r²SCAN+rVV10 gives Bi1 Cd1 P1 [C2] a calculated density of 7.16 g/cm^3, a formation energy with respect to competing phases of 117 meV per atom, an E_coh per atom of 2.45 eV atom⁻¹ and a total DOS at the Fermi energy of 0.01 per eV per atom. DFT (r2SCAN) gives Al3 N2 Sb1 [P3m1] a calculated density of 4.076 g/cm^3, a ⟨dNN⟩ of 2.034 Å, a unit-cell parameter a of 3.092 Å, a cell length c of 11.35 Å and a ⟨d⟩ from the Sb site to its 4 NNs of 3.003 Å. DFT (r2SCAN) predicts that Ag2 Mg1 Pd4 Zn1 [P4/mmm] has a calculated density of 9.905 g/cm^3, a ⟨dNN⟩ of 2.680 Å, a unit-cell parameter a of 4.204 Å, a cell length c of 6.934 Å and a ⟨d⟩ from the Mg site to its 12 NNs of 2.746 Å. DFT (r2SCAN) predicts that Hf2 In1 Nb1 [P4/mmm] has a calculated density of 11.26 g/cm^3, a formation energy with respect to competing phases of -5 meV per atom, an E_coh per atom of 5.60 eV atom⁻¹ and a total DOS at the Fermi energy of 0.83 per eV per atom. DFT-PBEsol predicts that C1 Mn3 Sn1 [Cmcm] has a calculated density of 8.009 g/cm^3, a ⟨dNN⟩ of 2.082 Å, a unit-cell parameter a of 2.953 Å, a b of 10.40 Å, a cell length c of 7.977 Å and an avg. distance from C to its 6 NNs of 1.960 Å. r²SCAN+rVV10 gives non-crystalline germanium-selenium-sulfur (32 at.% Ge, 31 at.% Se and 37 at.% S) (remark: a learned potential made the glass) a mass density (ρ) of 3.342 g/cm^3, a Young's modulus E of 14.114 GPa, a ⟨CN⟩ of 2.627, an average nearest-neighbor bond length of 2.298 Å and a formation energy relative to the pure elements of -0.235 eV atom⁻¹. DFT (r2SCAN) predicts that As3 Ba5 O13 [P6_3/m] has a calculated density of 4.94 g/cm^3, a formation energy with respect to competing phases of 47 meV per atom and an E_coh per atom of 5.10 eV atom⁻¹. DFT (r2SCAN) predicts that U6Ni [I4/mcm] has a calculated density of 18.4 g/cm^3. Experiment gives it a density of 17.6 g/cm³. DFT (r2SCAN) gives Li5 Nb6 O12 Rb1 [P-3] a calculated density of 5.33 g/cm^3, a formation energy with respect to competing phases of 65 meV per atom and an E_coh per atom of 5.88 eV atom⁻¹. DFT (r2SCAN) predicts that Cu1 Y1 Zn1 [Pnma] has a calculated density of 6.50 g/cm^3, a formation energy with respect to competing phases of 1 meV per atom, an E_coh per atom of 3.51 eV atom⁻¹ and a total DOS at the Fermi energy of 0.63 per eV per atom. r²SCAN+rVV10 gives As1 Hf1 Te1 [Immm] a calculated density of 9.15 g/cm^3, a formation energy with respect to competing phases of 5 meV per atom, an E_coh per atom of 5.01 eV atom⁻¹ and a total DOS at the Fermi energy of 0.12 per eV per atom. DFT (r2SCAN) predicts that Ga3 La1 O3 [P2_1/m] has a calculated density of 5.02 g/cm^3, a formation energy with respect to competing phases of 157 meV per atom and an E_coh per atom of 4.96 eV atom⁻¹.